ZrAg$_{3}$KSe$_{4}$ (P$\bar{4}$3m), uniaxially strained by +1.6% along [110]; hybrid DFT (HSE06); calculated E$_{gap}$ 2.09 eV
Fe$_{3}$Zr$_{2}$Sc (P4/mmm); DFT (r2SCAN); density 6.68 g/cm³
InCuGeS$_{4}$ (I$\bar{4}$); DFT (r2SCAN); powder SHG coefficient 38.7 pm/V; d$_{max}$ for E(2ω) ∥ E(ω) 52.9 pm/V; Miller's rule coefficient Δ 0.213 pm/V
ScMnCl$_{5}$ (C2/c); r2SCAN+U+rVV10 shifted to the HSE06 gap; refractive index at 589 nm in a direction 11° from the a axis 1.83; refractive index for 589 nm light polarised parallel to the b-axis 1.83; refractive index n for 589 nm light polarised at 19° to the c axis 1.86
Al$_{4}$Rh (I4/m); MACE-MPA-0 (machine-learned potential); formation energy -0.42 eV per atom
BeSeO$_{4}$·4H$_{2}$O (Cmce); r2SCAN+rVV10; effective hole mass along the crystallographic c axis 2.0 m0; hole mass along the a-axis 20 m0
MnCoP6 (C2/m); DFT (r2SCAN); V$_{zz}$(Mn) 3.83 ×10²¹ V/m²; asymmetry parameter η of the Mn EFG tensor 0.33; Mn NQCC (absolute value) 30.5 MHz; highest nuclear quadrupole resonance frequency of manganese 8.97 MHz; V$_{zz}$(Co) -2.23 ×10²¹ V/m²; asymmetry parameter η of the Co EFG tensor 0.17
AlSiCN (P3m1); hybrid DFT (HSE06); net magnetization 0.00 μB per atom
InMg$_{2}$CuSe$_{4}$ (Pmn2$_{1}$); r2SCAN+rVV10; net magnetization 0.00 μB per atom
amorphous As41Ge28Te24Se7; r2SCAN+rVV10 (remark: a learned potential made the glass); constant-volume specific heat (harmonic approximation, 100 K) 0.203 J/g·K; constant-volume specific heat (harmonic approximation, 150 K) 0.241 J/g·K; constant-volume specific heat (harmonic approximation, 200 K) 0.258 J/g·K; constant-volume specific heat (harmonic approximation, 250 K) 0.268 J/g·K; constant-volume specific heat (harmonic approximation, 300 K) 0.273 J/g·K; constant-volume specific heat (harmonic approximation, 400 K) 0.279 J/g·K
SiO$_{2}$ (C222$_{1}$); DFT (r2SCAN); elastic tensor component C$_{44}$ 35.2 GPa; elastic tensor component C$_{55}$ 27.1 GPa; elastic tensor component C$_{66}$ 17.1 GPa
Mn$_{8}$Ca$_{5}$Sr$_{3}$O$_{21}$ (P1); r2SCAN+U; 3d-projected electron count per Mn site in the occupied bands 4.9; manganese 3d band centre (filled states only, Fermi level at zero) -4.38 eV; 2p-projected electron count per O site in the occupied bands 5.2; oxygen 2p band centre (filled states only, Fermi level at zero) -3.52 eV
TaLi$_{3}$O$_{4}$ (I4/mmm); DFT (r2SCAN); distance to the convex hull 60 meV/atom; cohesive energy of the solid 5.66 eV per atom; density 6.20 g/cm³; formation energy with SOC -2.649 eV per atom
Zr2Ru3PtSi2Ge (Amm2); SCAN (remark: doubtful: the average over energy may be far from the value at the Fermi level itself, and can even change the other way); density of states within about 0.2 eV of the Fermi energy 0.534 states/eV per atom
C$_{10}$H$_{6}$As$_{4}$O$_{4}$ (Fmmm); SCAN+rVV10; formation energy -0.12 eV per atom
Al4P3N (Pm-3m); PET-OMAD-S (machine-learned potential); volume per atom 14.3 Å³ per atom